DFT results

With GGA-PBE, we obtain for triclinic TeSe₃O₁₂ (P1̄, no. 2) a cell volume V of 175.0 Å³, a number of atoms in the cell of 16 and a volume per atom of 10.94 Å³.
With GGA-PBE, we obtain for CrTiV3N5 (Imm2) a cell volume V (40 atoms) of 347.6 Å³.
With r2SCAN+rVV10, we obtain for stannite Cu₂HgGeTe₄ a cell volume V (Z = 2) of 450.7 Å³ and a volume per atom of 28.17 Å³.
Calculations on tetragonal MnRuGa₂ (P4/mmm, no. 123) with r²SCAN yield a cell volume V of 54.60 Å³ and a number of formula units Z of 1.
With r2SCAN0, we obtain for galaxite (MnAl₂O₄) a cell volume V (56 atoms) of 541.5 Å³ and a volume per atom of 9.670 Å³.
Calculations on monoclinic RuZnSb₆ (C2/m, no. 12) with r2SCAN+rVV10 yield a cell volume V of 842.2 Å³ and a number of formula units Z of 4.
With GGA-PBEsol, we obtain for monoclinic In₂Ti₂O₇ (C2/m, no. 12) a cell volume V (22 atoms) of 301.4 Å³.
With r2SCAN+U, we obtain for monoclinic AuHfTiO₅ (P2₁/c, no. 14) a cell volume V of 398.1 Å³ and a number of formula units Z of 4.
Calculations on orthorhombic YCoSi₂ (Cmcm, no. 63) with GGA-PBEsol yield a cell volume V of 252.9 Å³, a number of formula units Z of 4 and a volume per atom of 15.80 Å³.
Calculations on trigonal TlMgRhI₆ (P312, no. 149) with revPBE0 yield a cell volume V (Z = 1) of 372.2 Å³ and a volume per atom of 41.36 Å³.
Calculations on monoclinic ZrTiP₂O (C2/m, no. 12) with SevenNet-0 (machine-learned potential) yield a cell volume V (Z = 4) of 338.1 Å³ and a volume per atom of 16.90 Å³.
With MACE-MPA-0 (machine-learned potential), we obtain for monoclinic CuAl₆ (C2/m, no. 12) a cell volume V of 219.5 Å³ and a number of formula units Z of 2.
With GGA-PBEsol, we obtain for cubic AlAs a cell volume V of 183.4 Å³ and a number of atoms in the cell of 8.
With GGA-PBE, we obtain for CsCl-type SmRh a cell volume V (2 atoms) of 42.90 Å³.
With r²SCAN, we obtain for orthorhombic Ca₄Ge₃Si (Pmm2, no. 25) a cell volume V of 195.0 Å³, a number of formula units Z of 1 and a volume per atom of 24.37 Å³.
With GGA-PBEsol, we obtain for tetragonal TiW₈ (I4/mmm, no. 139) a cell volume V (18 atoms) of 280.9 Å³.
Calculations on tetragonal CsNaPo (P4/nmm, no. 129) with rSCAN yield a cell volume V (6 atoms) of 261.4 Å³.
Calculations on tetragonal ordered ZrSiTe₀.₅Se₀.₅ (P4mm, no. 99) with PET-OMat-S (machine-learned potential) yield a cell volume V (6 atoms) of 125.1 Å³.
Calculations on CsAgTe (P63/mmc) with GGA-PBEsol yield a cell volume V (Z = 2) of 216.5 Å³.
Calculations on Ag2ZnSn (P4/mmm) with r²SCAN yield a cell volume V of 75.52 Å³ and a number of atoms in the cell of 4.
Calculations on ilmenite-type MnGeO₃ with GGA-PBEsol yield a cell volume V (hexagonal axes) of 311.4 Å³, a number of atoms in the cell of 30 and a volume per atom of 10.38 Å³.
With r²SCAN, we obtain for orthorhombic KO₂Cl (Cmcm, no. 63) a cell volume V (16 atoms) of 283.7 Å³.
Calculations on YAl3O6 (C2/c) with HSE yield a cell volume V of 425.3 Å³ and a number of atoms in the cell of 40.
Calculations on CaPb3Se4 (Cmmm) with PET-MAD-S 1.6 (machine-learned potential) yield a cell volume V of 461.3 Å³ and a number of formula units Z of 2.
Calculations on Hf2PbGeO8 (Cmm2) with GGA-PBEsol yield a cell volume V of 290.0 Å³, a number of atoms in the cell of 24 and a volume per atom of 12.08 Å³.
With PBE0, we obtain for spinel ZnCr₂S₄ a cell volume V of 1003 Å³ and a number of formula units Z of 8.
Calculations on Na2BaSnS4 (I-42m) with r²SCAN yield a cell volume V of 426.1 Å³ and a number of atoms in the cell of 16.
Calculations on orthorhombic SrAu₂PdGe (Imm2, no. 44) with BEEF-vdW yield a cell volume V of 224.4 Å³, a number of formula units Z of 2 and a volume per atom of 22.44 Å³.
Calculations on cubic ZrRuCoGe (F4̄3m, no. 216) with LDA yield a cell volume V (Z = 4) of 223.2 Å³ and a volume per atom of 13.95 Å³.
With r2SCAN-L, we obtain for tetragonal HfTiRhAu₃ (P4mm, no. 99) a cell volume V (Z = 1) of 103.6 Å³ and a volume per atom of 17.27 Å³.
With LDA, we obtain for rhombohedral ZrS₂ (R3̄m, no. 166) a cell volume V (hexagonal axes) of 382.8 Å³ and a number of formula units Z of 6.
With GGA-PBE, we obtain for cubic NbC (F4̄3m, no. 216) a cell volume V of 113.5 Å³ and a number of formula units Z of 4.